Calculated properties

## monoclinic AgCdInS3 (Cm), T/K = 300
r²SCAN+rVV10 results
frequency below which heat is carried in 100 nm grains (50%): 46 cm-1
frequency below which heat is carried in 100 nm grains (90%): 116 cm-1

## orthorhombic GeO2 (Pbcn)
DFT (r2SCAN) results
electron mass (along c): 0.25 m_e
electron mass (along b): 0.26 m_e
electron mass (along a): 0.30 m_e

## hexagonal Mg2Ni3Zn (P63/mmc)
DFT (r2SCAN) results
energy of formation: -0.21 eV per atom

## Bi2CuMnO6 (C2)
r²SCAN+U results
bulk modulus: 116 GPa